DFT results

| crystal | space group | theory | remark | result |
|---|---|---|---|---|
| ScBi₃O₆ | #148 | r2SCAN meta-GGA | - | elastic constant (C15) -5.5 GPa |
| InMnAgTe₃ | #8 | r2SCAN+rVV10 | - | elastic constant (C44) 15.6 GPa; elastic constant (C55) 13.3 GPa; elastic constant (C66) 9.2 GPa; elastic constant (C15) -0.9 GPa; elastic constant (C25) -4.0 GPa; elastic constant (C35) 6.1 GPa |
| IrAgO₄ | #2 | r2SCAN meta-GGA | - | elastic constant (C45) 1.0 GPa; elastic constant (C46) -5.1 GPa; elastic constant (C56) -1.3 GPa |
| Ir₅Sr₆O₁₅ | #155 | r2SCAN meta-GGA | - | elastic constant (C11) 147 GPa; elastic constant (C12) 59.7 GPa; elastic constant (C13) 76.9 GPa; elastic constant (C33) 282 GPa; elastic constant (C44) 28.8 GPa; elastic constant (C14) -4.0 GPa |
| Ti5Ge | Cmmm | r2SCAN meta-GGA | - | elastic constant (C44) 68.3 GPa; elastic constant (C55) 101 GPa; elastic constant (C66) 67.9 GPa |
| Ba2In2Al | C2/m | r2SCAN meta-GGA | - | elastic constant (C11) 41.1 GPa; elastic constant (C12) 24.0 GPa; elastic constant (C13) 13.2 GPa; elastic constant (C22) 47.1 GPa; elastic constant (C23) 19.4 GPa; elastic constant (C33) 62.9 GPa |
| MnAgF₆ | #2 | r2SCAN+U | - | elastic constant (C45) 3.9 GPa; elastic constant (C46) 10.2 GPa; elastic constant (C56) 13.1 GPa |
| AlPt₂TiLa | #119 | r2SCAN meta-GGA | - | elastic constant (C11) 157 GPa; elastic constant (C12) 116 GPa; elastic constant (C13) 109 GPa; elastic constant (C33) 175 GPa; elastic constant (C44) 29.4 GPa; elastic constant (C66) 32.3 GPa |
| Fe₂CuBa₂F₁₄ | #15 | r2SCAN+U | elastically unstable | elastic constant (C46) 1.4 GPa |
| CoFe₂Ge | #123 | r2SCAN meta-GGA | - | elastic constant (C11) 181 GPa; elastic constant (C12) 124 GPa; elastic constant (C13) 116 GPa; elastic constant (C33) 246 GPa; elastic constant (C44) 91.6 GPa; elastic constant (C66) 123 GPa |
| Ba3Ga2Sn4 | C2/m | r2SCAN meta-GGA | - | elastic constant (C11) 78.5 GPa; elastic constant (C12) 10.1 GPa; elastic constant (C13) 20.1 GPa; elastic constant (C22) 85.4 GPa; elastic constant (C23) 31.2 GPa; elastic constant (C33) 64.9 GPa |
| Y₃WO₉B | #173 | r2SCAN meta-GGA | - | elastic constant (C11) 215 GPa; elastic constant (C12) 79.4 GPa; elastic constant (C13) 78.5 GPa; elastic constant (C33) 244 GPa; elastic constant (C44) 58.3 GPa |
| SrFe₂P₄O₁₄ | #2 | r2SCAN+U | - | elastic constant (C45) 12.6 GPa; elastic constant (C46) 5.5 GPa; elastic constant (C56) 6.6 GPa |
| rock-salt BaSe | Fm-3m | r2SCAN+rVV10 | - | elastic constant (C11) 95.4 GPa; elastic constant (C12) 13.4 GPa; elastic constant (C44) 16.0 GPa |
| YBi2MnO6 | P1 | r2SCAN+U | - | elastic constant (C11) 170 GPa; elastic constant (C12) 63.2 GPa; elastic constant (C13) 52.5 GPa; elastic constant (C22) 134 GPa; elastic constant (C23) 47.6 GPa; elastic constant (C33) 76.7 GPa |
| Co(C₁₀H₈N₂)(C₂O₄) | #5 | r2SCAN+rVV10 | - | elastic constant (C11) 51.5 GPa; elastic constant (C12) 12.2 GPa; elastic constant (C13) 38.6 GPa; elastic constant (C22) 66.8 GPa; elastic constant (C23) 11.4 GPa; elastic constant (C33) 47.5 GPa |